{"compound": "TiZrBa2O6", "space_group": "Fm-3m, no. 225", "system": "at 300 K", "method": "DFT-r2SCAN", "median free path (heat carriers) [nm]": 6.1, "median speed (heat carriers) [km/s]": 3.4, "median lifetime (heat carriers) [ps]": 2.6}
{"compound": "Cu3Ag3P2S8", "space_group": "P1, no. 1", "system": "at 300 K", "method": "DFT-r2SCAN", "median free path (heat carriers) [nm]": 29, "median speed (heat carriers) [km/s]": 1.8, "median lifetime (heat carriers) [ps]": 12}
{"compound": "Ga4MnO8", "space_group": "C2/m, no. 12", "system": "at 300 K", "method": "r²SCAN+U", "median free path (heat carriers) [nm]": 68, "median speed (heat carriers) [km/s]": 3.7, "median lifetime (heat carriers) [ps]": 17}
{"compound": "Sc3SbTe3", "space_group": "I4_132, no. 214", "system": "at 300 K", "method": "r²SCAN+rVV10", "median free path (heat carriers) [nm]": 43, "median speed (heat carriers) [km/s]": 1.9, "median lifetime (heat carriers) [ps]": 23}
{"compound": "Cu2MnGaSe4", "space_group": "I-42m", "system": "at 300 K", "method": "DFT-r2SCAN", "median free path (heat carriers) [nm]": 120, "median speed (heat carriers) [km/s]": 2.1, "median lifetime (heat carriers) [ps]": 52}
{"compound": "1T-platinum(IV) selenide", "space_group": "P-3m1, no. 164", "system": "at 600 K", "method": "r²SCAN+rVV10", "median free path (heat carriers) [nm]": 40, "median speed (heat carriers) [km/s]": 2.4, "median lifetime (heat carriers) [ps]": 13}
{"compound": "ordered Mg0.75Cd0.25O", "space_group": "Pmn2_1, no. 31", "system": "at 600 K", "method": "DFT-r2SCAN", "median free path (heat carriers) [nm]": 70, "median speed (heat carriers) [km/s]": 3.0, "median lifetime (heat carriers) [ps]": 21}
{"compound": "BiCrSbO6", "space_group": "P42nm", "system": "at 600 K", "method": "r²SCAN+U", "median free path (heat carriers) [nm]": 20, "median speed (heat carriers) [km/s]": 2.8, "median lifetime (heat carriers) [ps]": 6.6}
{"compound": "TaGdNaKO5", "space_group": "P4/nmm, no. 129", "system": "at 300 K", "method": "DFT-r2SCAN", "median free path (heat carriers) [nm]": 26, "median speed (heat carriers) [km/s]": 2.3, "median lifetime (heat carriers) [ps]": 11}
{"compound": "Y4GeO8", "space_group": "Pnma, no. 62", "system": "at 600 K", "method": "DFT-r2SCAN", "median free path (heat carriers) [nm]": 4.9, "median speed (heat carriers) [km/s]": 2.6, "median lifetime (heat carriers) [ps]": 1.9}
{"compound": "BaSnOTe", "space_group": "Pnma", "system": "at 600 K", "method": "r²SCAN+rVV10", "median free path (heat carriers) [nm]": 6.0, "median speed (heat carriers) [km/s]": 1.7, "median lifetime (heat carriers) [ps]": 3.2}
{"compound": "SnTiBa2O6", "space_group": "Fm-3m, no. 225", "system": "at 600 K", "method": "DFT-r2SCAN", "median free path (heat carriers) [nm]": 18, "median speed (heat carriers) [km/s]": 3.3, "median lifetime (heat carriers) [ps]": 4.3}
{"compound": "TiSrSi3O9", "space_group": "P-6c2, no. 188", "system": "at 300 K", "method": "DFT-r2SCAN", "median free path (heat carriers) [nm]": 6.3, "median speed (heat carriers) [km/s]": 3.0, "median lifetime (heat carriers) [ps]": 2.9}
{"compound": "TiSrTeO6", "space_group": "P-31c, no. 163", "system": "at 300 K", "method": "DFT-r2SCAN", "median free path (heat carriers) [nm]": 26, "median speed (heat carriers) [km/s]": 2.9, "median lifetime (heat carriers) [ps]": 9.6}
{"compound": "Ir2Si", "space_group": "Pnma, no. 62", "system": "at 600 K", "method": "DFT-r2SCAN", "median free path (heat carriers) [nm]": 7.3, "median speed (heat carriers) [km/s]": 2.0, "median lifetime (heat carriers) [ps]": 4.4}
{"compound": "RuTeSe", "space_group": "P2_13, no. 198", "system": "at 600 K", "method": "DFT-r2SCAN", "median free path (heat carriers) [nm]": 31, "median speed (heat carriers) [km/s]": 2.8, "median lifetime (heat carriers) [ps]": 11}
{"compound": "HfSc3Rb3Se8", "space_group": "R-3m, no. 166", "system": "at 600 K", "method": "r²SCAN+rVV10", "median free path (heat carriers) [nm]": 11, "median speed (heat carriers) [km/s]": 2.1, "median lifetime (heat carriers) [ps]": 4.8}
{"compound": "Ag2Cu2TeO6", "space_group": "C2/m", "system": "at 300 K", "method": "DFT-r2SCAN", "median free path (heat carriers) [nm]": 16, "median speed (heat carriers) [km/s]": 2.6, "median lifetime (heat carriers) [ps]": 5.3}
{"compound": "kesterite SnZnCuAgSe4", "system": "at 300 K", "method": "r²SCAN+rVV10", "median free path (heat carriers) [nm]": 67, "median speed (heat carriers) [km/s]": 1.8, "median lifetime (heat carriers) [ps]": 38}
{"compound": "GaPd2Zr2Sb", "space_group": "I-42d, no. 122", "system": "at 600 K", "method": "DFT-r2SCAN", "median free path (heat carriers) [nm]": 33, "median speed (heat carriers) [km/s]": 2.6, "median lifetime (heat carriers) [ps]": 9.2}
{"compound": "antimony telluride iodide", "space_group": "C2/m, no. 12", "system": "at 300 K", "method": "r²SCAN+rVV10", "median free path (heat carriers) [nm]": 11, "median speed (heat carriers) [km/s]": 1.3, "median lifetime (heat carriers) [ps]": 8.9}
{"compound": "YNbO4", "space_group": "I41/amd", "system": "at 300 K", "method": "DFT-r2SCAN", "median free path (heat carriers) [nm]": 6.3, "median speed (heat carriers) [km/s]": 2.8, "median lifetime (heat carriers) [ps]": 2.2}
{"compound": "AgInGeTe4", "space_group": "I-4", "system": "at 300 K", "method": "r²SCAN+rVV10", "median free path (heat carriers) [nm]": 52, "median speed (heat carriers) [km/s]": 1.5, "median lifetime (heat carriers) [ps]": 32}
{"compound": "Ruddlesden-Popper Fe2Sr3O6", "space_group": "I4/mmm, no. 139", "system": "at 300 K", "method": "r²SCAN+U", "median free path (heat carriers) [nm]": 23, "median speed (heat carriers) [km/s]": 3.3, "median lifetime (heat carriers) [ps]": 6.2}
{"compound": "SnCuY3S7", "space_group": "P6_3, no. 173", "system": "at 600 K", "method": "DFT-r2SCAN", "median free path (heat carriers) [nm]": 11, "median speed (heat carriers) [km/s]": 2.2, "median lifetime (heat carriers) [ps]": 4.3}
{"compound": "CsYZnSe3", "space_group": "Cmcm", "system": "at 600 K", "method": "r²SCAN+rVV10", "median free path (heat carriers) [nm]": 5.6, "median speed (heat carriers) [km/s]": 1.5, "median lifetime (heat carriers) [ps]": 3.9}
{"compound": "Ga2BaB2O7", "space_group": "Cmcm, no. 63", "system": "at 600 K", "method": "DFT-r2SCAN", "median free path (heat carriers) [nm]": 13, "median speed (heat carriers) [km/s]": 2.7, "median lifetime (heat carriers) [ps]": 4.4}
{"compound": "palladium(II) diphosphate", "space_group": "C2/c, no. 15", "system": "at 600 K", "method": "DFT-r2SCAN", "median free path (heat carriers) [nm]": 22, "median speed (heat carriers) [km/s]": 3.0, "median lifetime (heat carriers) [ps]": 6.4}
{"compound": "Al2CdSeS3", "space_group": "P1, no. 1", "system": "at 600 K", "method": "DFT-r2SCAN", "median free path (heat carriers) [nm]": 67, "median speed (heat carriers) [km/s]": 2.6, "median lifetime (heat carriers) [ps]": 24}
{"compound": "V2SiO4", "space_group": "Pnma, no. 62", "system": "at 300 K", "method": "r²SCAN+U", "median free path (heat carriers) [nm]": 86, "median speed (heat carriers) [km/s]": 3.9, "median lifetime (heat carriers) [ps]": 19}
{"compound": "InAsO3", "space_group": "R3m, no. 160", "system": "at 600 K", "method": "DFT-r2SCAN", "median free path (heat carriers) [nm]": 23, "median speed (heat carriers) [km/s]": 2.4, "median lifetime (heat carriers) [ps]": 8.8}
{"compound": "mawsonite (SnFe2Cu6S8)", "system": "at 300 K", "method": "DFT-r2SCAN", "median free path (heat carriers) [nm]": 130, "median speed (heat carriers) [km/s]": 2.3, "median lifetime (heat carriers) [ps]": 40}